First-principles data

r2SCAN meta-GGA predicts that MoFe4Rh intermetallic (F-43m, no. 216) has a partial DOS of Mo 4d states at EF per eV and Mo atom of 1.14, a partial DOS of Fe 3d states at EF per eV and Fe atom of 0.63 and a partial DOS of Rh 4d states at EF per eV and Rh atom of 0.71.
r2SCAN meta-GGA predicts that NbVW6 (Cmmm) has a partial DOS of Nb 4d states at EF per eV and Nb atom of 0.26, a partial DOS of V 3d states at EF per eV and V atom of 0.43 and a partial DOS of W 5d states at EF per eV and W atom of 0.27.
r2SCAN meta-GGA predicts that Ca2Pt4GaSi3 (P-4m2) has a partial DOS of Ca 3d states at EF per eV and Ca atom of 0.40, a partial DOS of Pt 5d states at EF per eV and Pt atom of 0.35, a partial DOS of Ga 4s states at EF per eV and Ga atom of 0.041, a partial DOS of Ga 4p states at EF per eV and Ga atom of 0.42 and a partial DOS of Si 3p states at EF per eV and Si atom of 0.45.
r2SCAN meta-GGA predicts that HfZnGe (hafnium zinc germanide) (P4/nmm, no. 129) has a partial DOS of Hf 5d states at EF per eV and Hf atom of 0.78, a partial DOS of Zn 3d states at EF per eV and Zn atom of 0.018, a partial DOS of Ge 4s states at EF per eV and Ge atom of 0.062 and a partial DOS of Ge 4p states at EF per eV and Ge atom of 0.13.
r2SCAN meta-GGA predicts that Sc2AgAl8 (P4/mmm) has a partial DOS of Sc 3d states at EF per eV and Sc atom of 0.61, a partial DOS of Ag 4d states at EF per eV and Ag atom of 0.074 and a partial DOS of Al 3p states at EF per eV and Al atom of 0.24.
r2SCAN meta-GGA predicts that NbAlB4 (P6/mmm) has a partial DOS of Nb 4d states at EF per eV and Nb atom of 0.42, a partial DOS of Al 3p states at EF per eV and Al atom of 0.020 and a partial DOS of B 2p states at EF per eV and B atom of 0.048.
r²SCAN+rVV10 gives La3MgN (lanthanum magnesium nitride) (Cmmm, no. 65) a partial DOS of La 5d states at EF per eV and La atom of 1.02, a partial DOS of La 4f states at EF per eV and La atom of 0.082 and a partial DOS of N 2p states at EF per eV and N atom of 0.070.
r2SCAN meta-GGA gives Y2Au3Zn4Al intermetallic (P-4m2, no. 115) a partial DOS of Y 4d states at EF per eV and Y atom of 0.90, a partial DOS of Au 5d states at EF per eV and Au atom of 0.083, a partial DOS of Zn 3d states at EF per eV and Zn atom of 0.010 and a partial DOS of Al 3p states at EF per eV and Al atom of 0.54.
r2SCAN meta-GGA gives Ca2Pt3CuSb4 (calcium platinum copper antimonide) (P-4m2, no. 115) a partial DOS of Ca 3d states at EF per eV and Ca atom of 0.17, a partial DOS of Pt 5d states at EF per eV and Pt atom of 0.24, a partial DOS of Cu 3d states at EF per eV and Cu atom of 0.10, a partial DOS of Sb 5s states at EF per eV and Sb atom of 0.044 and a partial DOS of Sb 5p states at EF per eV and Sb atom of 0.34.
r2SCAN meta-GGA predicts that TiCu3Ga (Cmcm) has a partial DOS of Ti 3d states at EF per eV and Ti atom of 1.07, a partial DOS of Cu 3d states at EF per eV and Cu atom of 0.098, a partial DOS of Ga 4s states at EF per eV and Ga atom of 0.025 and a partial DOS of Ga 4p states at EF per eV and Ga atom of 0.16.
r2SCAN meta-GGA gives BaCaLa2Co intermetallic (P4/mmm, no. 123) a partial DOS of Ba 5d states at EF per eV and Ba atom of 1.04, a partial DOS of Ca 3d states at EF per eV and Ca atom of 0.45, a partial DOS of La 5d states at EF per eV and La atom of 0.79, a partial DOS of La 4f states at EF per eV and La atom of 0.089 and a partial DOS of Co 3d states at EF per eV and Co atom of 0.46.
r2SCAN meta-GGA gives Sc3CrPd12 (P4/mmm) a partial DOS of Sc 3d states at EF per eV and Sc atom of 0.36, a partial DOS of Cr 3d states at EF per eV and Cr atom of 1.39 and a partial DOS of Pd 4d states at EF per eV and Pd atom of 0.58.
r2SCAN meta-GGA predicts that TiTaMn2Ir2Al2 (P-4m2, no. 115) has a partial DOS of Ti 3d states at EF per eV and Ti atom of 0.056, a partial DOS of Ta 5d states at EF per eV and Ta atom of 0.014, a partial DOS of Mn 3d states at EF per eV and Mn atom of 0.13, a partial DOS of Ir 5d states at EF per eV and Ir atom of 0.025 and a partial DOS of Al 3p states at EF per eV and Al atom of 0.005.
r2SCAN meta-GGA gives PuRuB4 (plutonium ruthenium boride) (Cmmm, no. 65) a partial DOS of Pu 6d states at EF per eV and Pu atom of 0.11, a partial DOS of Pu 5f states at EF per eV and Pu atom of 1.39, a partial DOS of Ru 4d states at EF per eV and Ru atom of 0.29 and a partial DOS of B 2p states at EF per eV and B atom of 0.058.
r2SCAN meta-GGA predicts that La3Ga11 intermetallic (Immm, no. 71) has a partial DOS of La 5d states at EF per eV and La atom of 0.31, a partial DOS of La 4f states at EF per eV and La atom of 0.11, a partial DOS of Ga 4s states at EF per eV and Ga atom of 0.053 and a partial DOS of Ga 4p states at EF per eV and Ga atom of 0.16.
r2SCAN meta-GGA gives Ca3Pt7Ga2 intermetallic (R-3m, no. 166) a partial DOS of Ca 3d states at EF per eV and Ca atom of 0.20, a partial DOS of Pt 5d states at EF per eV and Pt atom of 0.25, a partial DOS of Ga 4s states at EF per eV and Ga atom of 0.041 and a partial DOS of Ga 4p states at EF per eV and Ga atom of 0.39.
r²SCAN+rVV10 gives Bi2Nb3Se6 (P63/mcm) a partial DOS of Bi 6s states at EF per eV and Bi atom of 0.006, a partial DOS of Bi 6p states at EF per eV and Bi atom of 0.087, a partial DOS of Nb 4d states at EF per eV and Nb atom of 1.03 and a partial DOS of Se 4p states at EF per eV and Se atom of 0.13.
r2SCAN meta-GGA predicts that LaNiZn intermetallic (C2/m, no. 12) has a partial DOS of La 5d states at EF per eV and La atom of 0.91, a partial DOS of La 4f states at EF per eV and La atom of 0.12, a partial DOS of Ni 3d states at EF per eV and Ni atom of 0.39 and a partial DOS of Zn 3d states at EF per eV and Zn atom of 0.011.
r2SCAN meta-GGA predicts that YPdPtAl intermetallic (P-3m1, no. 164) has a partial DOS of Y 4d states at EF per eV and Y atom of 0.67, a partial DOS of Pd 4d states at EF per eV and Pd atom of 0.14, a partial DOS of Pt 5d states at EF per eV and Pt atom of 0.15 and a partial DOS of Al 3p states at EF per eV and Al atom of 0.66.
r2SCAN meta-GGA gives Co3RhIr12 intermetallic (P4/mmm, no. 123) a partial DOS of Co 3d states at EF per eV and Co atom of 0.80, a partial DOS of Rh 4d states at EF per eV and Rh atom of 0.82 and a partial DOS of Ir 5d states at EF per eV and Ir atom of 0.79.
r2SCAN meta-GGA predicts that Sr2Pd4Ga3Sn (P-4m2) has a partial DOS of Sr 4d states at EF per eV and Sr atom of 0.39, a partial DOS of Pd 4d states at EF per eV and Pd atom of 0.23, a partial DOS of Ga 4s states at EF per eV and Ga atom of 0.070, a partial DOS of Ga 4p states at EF per eV and Ga atom of 0.50, a partial DOS of Sn 5s states at EF per eV and Sn atom of 0.037 and a partial DOS of Sn 5p states at EF per eV and Sn atom of 0.55.
r2SCAN meta-GGA predicts that Cu3Ag intermetallic (C2/m, no. 12) has a partial DOS of Cu 3d states at EF per eV and Cu atom of 0.093 and a partial DOS of Ag 4d states at EF per eV and Ag atom of 0.048.
r2SCAN meta-GGA gives La3Mg7Cu4 intermetallic (C2/m, no. 12) a partial DOS of La 5d states at EF per eV and La atom of 1.60, a partial DOS of La 4f states at EF per eV and La atom of 0.13 and a partial DOS of Cu 3d states at EF per eV and Cu atom of 0.075.
r2SCAN meta-GGA predicts that YPt9Al2 intermetallic (P4/mmm, no. 123) has a partial DOS of Y 4d states at EF per eV and Y atom of 0.16, a partial DOS of Pt 5d states at EF per eV and Pt atom of 0.72 and a partial DOS of Al 3p states at EF per eV and Al atom of 0.073.